Simulation summary

## CsRb₂K₂ReO₆ (C2/m)
r2SCAN meta-GGA results
cell volume V (Z = 2): 440.6 Å³

## Hg3MoN4 (Pmn21)
r2SCAN+rVV10 results
cell volume V (Z = 2): 250.9 Å³
volume per atom: 15.68 Å³